First-principles data

crystal & symmetry & system & method & percentage ratio of third-order to harmonic forces under classical thermal sampling & 4ph percentage of the scattering rate of heat-carrying modes & coherences' conductivity κC as a percentage of total lattice thermal conductivity \\
\hline
CsLuS2 & P63/mmc & at 600 K & r2SCAN+rVV10 & 26 & 17 & 5 \\
LaMg₂VN₄ & Pmn2₁, no. 31 & 600 K & r²SCAN & 21 & 7 & 13 \\
Co₂Al₅ & P6₃/mmc, no. 194 & 300 K & r²SCAN & 14 & 4 & 6 \\
aeschynite-type YCrWO₆ & - & 600 K & r2SCAN+U & 19 & 5 & 16 \\